Calculations on TlSmP2Se6 [P21] with r2SCAN+rVV10 and r2SCAN yield an elastic constant (C44) of 21.3 GPa, an elastic constant (C55) of 14.2 GPa, an elastic constant (C66) of 17.7 GPa, an elastic constant (C15) of 1.2 GPa, an elastic constant (C25) of 2.0 GPa and an elastic constant (C35) of 1.9 GPa.
Calculations on La4TeSe3Cl4 [Fmm2] with r2SCAN+D3(BJ) (remark: doubtful) yield a hole mass (harmonic mean over directions) of 0.595 m_e.
Calculations on Na3Cr3TaSe8 [R-3m] with r²SCAN yield a states at the Fermi level per eV per atom of its element (Cr 3d) of 0.20, a states at the Fermi level per eV per atom of its element (Ta 5d) of 1.22 and a states at the Fermi level per eV per atom of its element (Se 4p) of 0.061.
With r2SCAN+rVV10, we obtain for a film of hexagonal Hf(0001) on fcc Au(111) a work of separation of 3.88 J/m², a shortest distance across of 2.69 Å and a contact potential of -0.692 eV.
With r2SCAN + SOC, we obtain for YFeCo [Imma] an orbital moments (spins along b, Co) of 0.079 μB and an orbital moments (spins along c, Co) of 0.076 μB.
Calculations on Ba2Pt6ZnSn [C2/m] with r²SCAN yield a field gradient Vzz (Ba) of 1.65 ×10²¹ V/m², a field gradient's asymmetry (Ba) of 0.72, a quadrupole coupling size (Ba) of 9.42 MHz, a highest NQR line (Ba) of 5.10 MHz, a field gradient Vzz (Zn) of -9.99 ×10²¹ V/m² and a field gradient's asymmetry (Zn) of 0.19.
Calculations on Zr3HgO [Pm-3m] with PBEsol yield an energy of formation of -1.25 eV per atom.
With r2SCAN+rVV10, we obtain for amorphous BiAlWTeOx (Bi:Al:W:Te = 39:21:10:30) (remark: a learned potential made the glass) a harmonic heat capacity (500 K) of 0.362 J/(g K) and a harmonic heat capacity (600 K) of 0.374 J/(g K).
Calculations on polar orthorhombic ZrO2 with r²SCAN yield a mean Bader charge (Zr) of 2.69 e and a mean Bader charge (O) of -1.35 e.
Calculations on CaMn4O8 [R-3m] with r2SCAN+U yield an interband ε2 (3 eV) of 4.8 and an interband ε2 (5 eV) of 5.1.
Calculations on Sc2FeSi2 [C2/m] with LDA yield a theoretical band gap of 0.00 eV.
Calculations on Y5P4O [I4] with r²SCAN yield a volume of 21.4 Å³ per atom.
Calculations on TaAgAu [P4/nmm] with r²SCAN yield an elastic constant (C11) of 249 GPa, an elastic constant (C12) of 107 GPa, an elastic constant (C13) of 116 GPa, an elastic constant (C33) of 209 GPa, an elastic constant (C44) of 51.8 GPa and an elastic constant (C66) of 3.3 GPa.
With r2SCAN+rVV10, we obtain for Y4Bi2Sb [I-42d] a magnetisation of 0.16 T and a spin polarisation at Fermi level of -1 %.
Calculations on Cr4Mo3 [C2/m] with r²SCAN (remark: doubtful: two programs disagree under PBEsol) yield an extinction coefficient at 589 nm of 4.500 and an extinction coefficient at 193 nm of 2.936.
With HSE06 + SOC, we obtain for holes in InGaAs2 [I-42d] a highest power factor over relaxation time (300 K) of 7.6 ×10¹⁰ W/(m K² s), a highest power factor over relaxation time (600 K) of 28 ×10¹⁰ W/(m K² s) and a highest power factor over relaxation time (900 K) of 55 ×10¹⁰ W/(m K² s).
With r2SCAN+rVV10, we obtain for a film of B2 YAg(110) on monoclinic HfS3(001) a shortest distance across of 2.83 Å and an interface dipole of -1.30 eV.
Calculations on amorphous Ge–Te–Se (37 at.% Ge, 50 at.% Te and 13 at.% Se) with r2SCAN+rVV10 (remark: a learned potential made the glass; its conductivities tend to be high) yield a Cahill-Pohl minimum thermal conductivity at 300 K of 0.27 W/(m K), a Cahill-Pohl minimum thermal conductivity at high temperature of 0.28 W/(m K), a longitudinal speed of sound of 2.40 km/s and a transverse speed of sound of 1.31 km/s.
Calculations on InSb3S2Te4 [Pm] ((001) biaxial strain, ε_∥ = +2%, ε_⊥ = 0) with r2SCAN50 yield a theoretical smallest direct gap of 2.593 eV.
Calculations on V6InSn [Pm-3] with r²SCAN yield a log moment slope with log volume of 2.06 and a hydrostatic bulk modulus of 113 GPa.
With r2SCAN+rVV10, we obtain for a film of cubic Sc3InN(111) on rhombohedral Sb2TeSe2(0001) a shortest distance across of 2.67 Å.
Calculations on YPd2Zn3 [P6/mmm] with r²SCAN yield a mean Bader basin volume (Y) of 16.1 Å³, a mean Bader basin volume (Pd) of 19.6 Å³ and a mean Bader basin volume (Zn) of 15.4 Å³.
Calculations on Ba2RhAuAs2 [P-6m2] with r2SCAN+rVV10 yield a sizes of spin moments (with spin-orbit coupling, Rh) of 0.34 μB.
Calculations on Mn6NiBi2 [P-62m] (-2% biaxial strain in the (10-10) plane) with PBEsol+DMFT yield a largest lasting moment of a d shell in the paramagnet of 3.725 μB and a largest instantaneous moment of a d shell of 3.826 μB.
With r²SCAN, we obtain for La2TiCo16 [R3m] a states at the Fermi level per eV per atom of its element (La 5d) of 0.59, a states at the Fermi level per eV per atom of its element (La 4f) of 0.081, a states at the Fermi level per eV per atom of its element (Ti 3d) of 0.89 and a states at the Fermi level per eV per atom of its element (Co 3d) of 0.76.
With r²SCAN, we obtain for half-Heusler NbRuSb an electron Frohlich coupling of 0.227, an electron polaron binding of 8.3 meV, an electron polaron mass of 0.32 m_e, a hole Frohlich coupling of 0.334, a hole polaron binding of 12 meV and a hole polaron mass of 0.74 m_e.
With HSE06, we obtain for Pb3(AsO4)2 [R-3m] a theoretical least direct gap of 4.40 eV, a theoretical band gap with spin-orbit coupling of 3.89 eV and a theoretical least direct gap with spin-orbit coupling of 4.02 eV.
Calculations on hexagonal CdS (+1% biaxial strain parallel to (10-10)) with PBEsol (remark: doubtful) yield a static permittivity of 9.8. In experiments on unstrained CdS (P63mc), the static permittivity is 8.9 (300 K).
With r²SCAN, we obtain for Pd4SnB [Cmc21] a theoretical band gap with spin-orbit coupling of 0.00 eV.
With r²SCAN, we obtain for La2Pd4SnSi3 [P-4m2] a shear modulus of 42.8 GPa, a Young's modulus of 115 GPa, a Poisson ratio of 0.34, a density of 7.75 g/cm³, a hydrostatic bulk modulus of 120 GPa and a universal anisotropy index of 0.64.
Calculations on RbAlF4 [P4/mmm] with r²SCAN yield a hole mass (in the ab plane) of 5.2 m_e and a hole mass (along c) of 5.0 m_e.
With MGGAC, we obtain for MgNi2Te3 [P6322] (-0.8% biaxial strain in the (0001) plane) a density of states within about 0.4 eV of the Fermi level of 0.568 states/eV per atom.